Simulation summary

| Formula | Symmetry | Case | Method | Remark | Result |
|---|---|---|---|---|---|
| cubic yttrium oxide | Ia-3, #206 | mobile holes (h⁺) | HSE06 + SOC | - | thermopower at 600 K for a doping level of 1e+18 cm⁻³ 803 μV/K; thermopower at 600 K for a doping level of 1e+19 cm⁻³ 605 μV/K; thermopower at 600 K for a doping level of 1e+20 cm⁻³ 406 μV/K; thermopower at 600 K for a doping level of 1e+21 cm⁻³ 206 μV/K |
| Ni3C | P6322 | - | DFT (r2SCAN) | - | Im ε_inter at ħω = 0.5 eV 78; Im ε_inter at ħω = 0.75 eV 39; Im ε_inter at ħω = 1 eV 31; Im ε_inter at ħω = 1.25 eV 26; Im ε_inter at ħω = 1.5 eV 18; Im ε_inter at ħω = 2 eV 12 |
| neodymium gallium borate (NdGa3(BO3)4) | R32, #155 | O_i defect | hybrid DFT (HSE06) | further charges may be stable; 4f levels left out | (-/0) CTL above the VBM 2.44 eV; (-/0) CTL below the CBM 4.20 eV; (2-/-) CTL above the VBM 2.94 eV; (2-/-) CTL below the CBM 3.71 eV |
| HfS2 | Fd-3m | interstitial H, in the growth that favours it most | r2SCAN with HSE06 band edges | - | formation energy with the Fermi level at midgap 0.55 eV |
| Sc3RhGa2AlGe2 | Amm2, #38 | - | DFT (r2SCAN) | - | Sc 3d contribution to N(E_F) in states per eV per Sc atom 0.53; Rh 4d contribution to N(E_F) in states per eV per Rh atom 0.22; Ga 4s contribution to N(E_F) in states per eV per Ga atom 0.012; Ga 4p contribution to N(E_F) in states per eV per Ga atom 0.14; Al 3p contribution to N(E_F) in states per eV per Al atom 0.12; Ge 4s contribution to N(E_F) in states per eV per Ge atom 0.011 |
| TlAg(BF4)2 | R-3 | - | r2SCAN shifted to the HSE06 gap | - | optical absorption edge at 1 μm⁻¹ (direct transitions only) 6.68 eV; theoretical excess of the optical onset over the energy gap 0.85 eV; optical absorption edge at 10 μm⁻¹ (direct transitions only) 7.81 eV; 589 nm absorption coefficient due to k-conserving transitions 0.00 per μm; ideal solar cell efficiency η (thickness L = 0.5 μm, direct absorption) 0.0 % |
| Ce2AcUO8 | Pmmm | - | r2SCAN+U | - | net magnetic moment μ 0.00 Bohr magnetons per atom |
| Ca7PbNb16O32 | Cm, #8 | - | r2SCANh | - | theoretical band gap with SOC 1.59 eV; volumetric mass density 5.84 g/cc; E_hull (compound itself excluded from the hull) 27 meV atom⁻¹ |
| Ca3AsP | P21/c, #14 | - | r2SCAN + SOC | The undoped crystal's own electrons and holes change the coefficient by 10 μV/K or more up to 10¹⁸ per cm³ at 900 K, and the second set's often at heavier doping and lower temperature too. Those values hang on the gap, and on giving electrons and holes the same relaxation time. r2SCAN usually makes a gap too narrow. HSE06 gives these bands a gap of 1.48 eV | intrinsic Seebeck coefficient along the direction of highest electrical conductivity at 600 K 950 μV/K; intrinsic Seebeck coefficient along the direction of highest electrical conductivity at 900 K 644 μV/K; intrinsic Seebeck coefficient along the second most conductive axis at 900 K 263 μV/K; thermopower S at 600 K (undoped, direction of third-highest electrical conductivity) -638 μV/K; thermopower S at 900 K (undoped, direction of third-highest electrical conductivity) -500 μV/K |
| Ho8CoGa3 | P63mc, #186 | - | DFT (r2SCAN) | - | Ho 5d contribution to N(E_F) in states per eV per Ho atom 0.051; Co 3d contribution to N(E_F) in states per eV per Co atom 0.045; Ga 4s contribution to N(E_F) in states per eV per Ga atom 0.001; Ga 4p contribution to N(E_F) in states per eV per Ga atom 0.023 |
| MoSn3Se8 | - | freestanding sheet | DFT (r2SCAN) | not the ground state | density of states within about 0.2 eV of the Fermi energy 0.198 states/eV per atom; spin polarization ratio near the Fermi energy 30.45 %; max. atomic spin moment m_s 1.117 μ_B |
| AlInSSe2 | Cc | - | DFT-PBEsol | - | low-frequency dielectric constant 10.9 |